Compound; Space group; Theory; Remark; Result
full-Heusler Ru2TiSi; -; MACE-MPA-0 (a learned potential that was trained on PBE), at its own relaxed structure and not DFT's; -; "unit cell volume 215.4 Å³; number of formula units Z 4"
YZr2Al4; I4/mmm; PBEsol; -; unit cell volume (Z = 2) 280.9 Å³
Ca2 Mn1 O6 Te1; No. 225; PET-OMat-S (machine-learned potential); not the ground state; unit cell volume (40 atoms) 517.3 Å³
Mg2 O6 Sn1 Zr1; No. 146; r2SCAN; -; "unit cell volume (hexagonal axes) 339.7 Å³; number of formula units Z 3; volume per atom 11.32 Å³"
Hf2 O8 Si1 Zr1; No. 38; PBE; -; "unit cell volume 270.6 Å³; number of atoms in the cell 24"
Hf2 V1 W1; No. 225; HSE06; -; unit cell volume (16 atoms) 298.3 Å³
As3 Ga4 N1; No. 160; CHGNet 0.3.0 (machine-learned potential); -; unit cell volume (hexagonal axes, 24 atoms) 491.2 Å³
trigonal Ti2C; No. 166; r2SCAN; -; "unit cell volume (hexagonal axes, Z = 3) 118.7 Å³; volume per atom 13.19 Å³"
B1 H4 Na1 O4; No. 3; r2SCAN+rVV10; -; "unit cell volume (Z = 1) 83.50 Å³; volume per atom 8.350 Å³"
Zr2VN3; Immm; SevenNet-l3i5 (machine-learned potential); -; unit cell volume (12 atoms) 134.8 Å³
Al1 N7 Sc6; No. 12; SevenNet-l3i5 (machine-learned potential); -; "unit cell volume 311.8 Å³; number of formula units Z 2"
O3 Sn1 Zn1; No. 12; PBE; -; unit cell volume (20 atoms) 255.8 Å³
B1 C1 Sc1; No. 63; r2SCAN+rVV10; -; "unit cell volume (Z = 4) 128.6 Å³; volume per atom 10.72 Å³"
PdZrF6; Fm-3m; HSE06; -; "unit cell volume (32 atoms) 582.7 Å³; volume per atom 18.21 Å³"
Ag1 Cs4 Cu4 F24 Hf2 Zn1; No. 12; r2SCAN+U; -; "unit cell volume 1246 Å³; number of formula units Z 2"
O8 Pb6 Zr1; No. 139; r2SCAN; -; unit cell volume (30 atoms) 573.3 Å³